First-principles data

Crystal, Space group, Method, Result
NaAlTe2, I4/mcm, r2SCAN, conventional cell volume (Z = 4) 469.8 Å³
ScGaO3, C2/m, PET-OMat-S+D3(BJ) (machine-learned potential), conventional cell volume (Z = 4) 238.9 Å³
CdHg3Te4, R3m, GAM, conventional cell volume (hexagonal axes) 943.1 Å³; number of atoms in the cell 24
PdAg3, Cmmm, PET-OMat-S (machine-learned potential), cell volume V 136.4 Å³; number of formula units Z 2
Zr5SeS3, Cm, MACE-MPA-0 (machine-learned potential), unit cell volume 376.9 Å³; number of formula units Z 2
zinc-blende gallium phosphide, F-43m, MS2, unit cell volume (8 atoms) 165.7 Å³
Pb2MgTeO6, Fm-3m, r2SCAN, cell volume (40 atoms) 509.2 Å³
Os2B3, P6_3/mmc, r2SCAN, unit-cell volume 95.61 Å³; number of atoms in the cell 10; volume per atom 9.561 Å³